DFT results

compound & symmetry & functional & energy separation to the next valence band of the same spin [eV] \\
\hline
monoclinic Na$_{3}$OsO$_{6}$H$_{2}$ & P2$_{1}$/m & DFT-r2SCAN & 0.00 \\
monoclinic TiMn$_{2}$NiLi$_{2}$O$_{8}$ & C2/m & r²SCAN+U & 0.46 \\